Simulation summary

spin-polarised G0W0@HSE06 (with r²SCAN+U's spin-orbit coupling added) run on Cu₂NiN₂F₄ (P2/m), start: HSE06 finished: HSE06+G0W0 band gap with spin-orbit coupling = 4.45 eV, conduction band edge spin splitting (HSE06+G0W0 with SOC) = 0.04 eV, HSE06+G0W0+SOC energy of the lowest empty d level relative to the conduction band minimum = 1.93 eV
r²SCAN+rVV10 run on K₂TeBr₄ (I4/mmm) finished: basal-plane hole effective mass = 4.8 m_e, c-axis hole mass mh,c = 4.1 m_e
r2SCAN run on Ba₂RhPtSn₄ (Amm2) finished: formation energy per atom = -0.76 eV/atom
r²SCAN+U run on CrSnSbO6 (P-31c) finished: modulus of rigidity (G) = 113 GPa, tensile modulus = 287 GPa, Poisson's ratio ν = 0.27, density ρ = 6.49 g/cm3, bulk modulus under hydrostatic loading = 207 GPa, universal elastic anisotropy index = 0.27
r2SCAN run on ordered Zr₀.₅Ti₁.₅Bi (C2/m) finished: electric field gradient Vzz at Zr = -7.65 ×10²¹ V/m², EFG asymmetry (Zr) = 0.73, magnitude of CQ(Zr) = 32.6 MHz, position of the highest-frequency peak in the zirconium NQR spectrum = 9.01 MHz
r²SCAN+U run on Sr₂PuCl₈ (C2/m) finished: volume magnetization μ0M = 0.14 T
r²SCAN+U+rVV10 run on Ra2MnCl6 (P21/c) finished: single-axis rms displacement u_rms (Ra, 0 K) = 0.038 Å, single-axis rms displacement u_rms (Mn, 0 K) = 0.052 Å, single-axis rms displacement u_rms (Cl, 0 K) = 0.062 Å
r2SCAN run on CdP₃ (Pmmn) finished: average net Bader charge per Cd atom = 0.66 e, average net Bader charge per P atom = -0.22 e